B2 TiCo (space group Pm-3m) by PBE (remark: doubtful) -> cell volume (Z = 1) 26.17 Å³, volume per atom 13.09 Å³
Ge2Sn3ZnO6 (space group P4mm, #99) by r²SCAN+rVV10 -> volume of the unit cell (12 atoms) 188.1 Å³, volume per atom 15.67 Å³
Sc2AsS (space group I41/amd) by r2SCAN -> cell volume V (16 atoms) 306.2 Å³
GaAl3Sb3As (space group R3m, #160) by PET-OMAD-S (machine-learned potential) -> unit-cell volume (hexagonal axes) 656.9 Å³, number of formula units Z 3
rubidium platinum arsenide Rb2PtAs2 (space group Pnma, #62) by r2SCAN -> volume of the conventional unit cell (Z = 4) 692.6 Å³, volume per atom 34.63 Å³
Pb2BiTaO6 (space group Pmm2) by PBEsol -> volume of the unit cell 166.8 Å³, number of formula units Z 1
gallium vanadium oxide GaVO4 (space group P-42_1m, #113) by PBEsol -> unit cell volume (Z = 2) 120.8 Å³
V5Tl intermetallic (space group Cmmm, #65) by N12 -> unit cell volume (Z = 2) 172.9 Å³
NbRu2Al intermetallic (space group P4/mmm, #123) by PBE -> conventional cell volume (4 atoms) 59.16 Å³
indium gallium aluminum phosphide InGaAl2P4 (space group P1, #1) by LDA -> cell volume 167.9 Å³, number of atoms in the cell 8
β-CuCl by PBEsol -> unit cell volume (4 atoms) 74.20 Å³
GaC3N5 (space group Pm, #6) by r²SCAN+rVV10 -> volume of the unit cell (72 atoms) 995.0 Å³
pyrite-type OsTe2 by PBE -> cell volume V (12 atoms) 271.1 Å³
lead germanide PbGe7 (space group Pmm2, #25) by GFN1-xTB (tight binding) -> unit-cell volume (Z = 2) 420.1 Å³
Sc3Ru2Ga intermetallic (space group P4/mmm, #123) by HSE06 -> volume of the conventional unit cell 102.6 Å³, number of atoms in the cell 6
potassium silver scandium oxide KAgSc2O4 (space group P-3m1, #164) by r²SCAN+rVV10 -> cell volume (8 atoms) 108.6 Å³